When Mn3ReO6 (P1) is calculated with r2SCAN+U, the saturation magnetization is 0.11 T and the spin polarization at E_F is 100 %.

When tetragonal InNi4Ti3 (P4/mmm) is calculated with r²SCAN, the magnetic moment is 0.00 μB per atom.